DFT results

Task: estimate the r2SCAN+rVV10 result for amorphous Ta44Al36Hf13Si7 oxide (remark: a learned potential made the glass).
Answer: mean Born effective charge (BEC) on aluminum atoms 3.09 e, mean Born effective charge (BEC) on hafnium atoms 4.97 e, mean Born effective charge (BEC) on oxygen atoms -2.15 e, mean Born effective charge (BEC) on silicon atoms 3.50 e and mean Born effective charge (BEC) on tantalum atoms 5.44 e

Task: estimate the HSE06 hybrid DFT result for a Cl substitutional on O in a-O<sub>0.625</sub>Al<sub>0.25</sub>Si<sub>0.125</sub> (average over sites, Fermi level at the valence band maximum, referenced to the Cl<sub>2</sub> and O<sub>2</sub> molecules) (remark: this method failed its lab check; a learned potential made the glass; HSE06 spreads holes too much in silica; the carrier often lies away from the defect).
Answer: E<sub>f</sub> (q = 0) 5.49 eV and E<sub>f</sub> (q = -1) 9.56 eV

Q: What does PBEsol on HSE06 bands + spin-orbit coupling give for CaBeAsH in P3m1 (remark: doubtful)?
A: The p-type carrier mobility at 300 K (orientational average) is 141.8 cm²/(V s) and the μ<sub>h</sub>,ab (300 K) is 156.8 cm²/(V s).

Task: estimate the PET-OMat-S (machine-learned potential) result for Sr2BiBr in R-3m.
Answer: E<sub>form</sub> -1.39 eV atom⁻¹

Task: estimate the r2SCAN+rVV10 result for In<sub>24</sub>MoAs<sub>7</sub>Te<sub>24</sub> in Cm, no. 8.
Answer: modulus of rigidity (G) 17 GPa and Young's modulus E 42 GPa

Q: What does r2SCAN meta-GGA give for Y<sub>4</sub>RhCu<sub>3</sub> in Pmm2, no. 25?
A: The real part ε<sub>1</sub> of the complex permittivity for 633 nm light is -6.6 and the imaginary dielectric function ε<sub>2</sub>(633 nm) is 14.

Q: What does r2SCAN+rVV10 give for BiAuO3 in Pnma (at 600 K)?
A: The third-order anharmonic force in classically sampled thermal configurations as a percent of the harmonic force is 21, the four-phonon scattering as a percentage of all scattering of heat-carrying phonons is 10 and the Wigner coherence term as a percentage of total κ<sub>L</sub> is 13.

Q: What does r2SCAN meta-GGA give for TiV<sub>4</sub>Cr in P2<sub>1</sub>/m, no. 11?
A: The Ti 3d projected DOS at the Fermi level (states/eV per Ti atom) is 0.61, the V 3d projected DOS at the Fermi level (states/eV per V atom) is 0.67 and the Cr 3d projected DOS at the Fermi level (states/eV per Cr atom) is 0.52.